TlAu2GaS4 (space group No. 82); HSE06+D3; theoretical minimum direct band gap: 0.19 eV; D_calc: 7.42 g/cm^3; energy above the lowest-energy combination of other phases: 154 meV per atom
NiMnSiO4 (space group No. 62); HSE06; theoretical minimum direct band gap: 4.28 eV; D_calc: 4.46 g/cm^3; energy above the lowest-energy combination of other phases: -18 meV per atom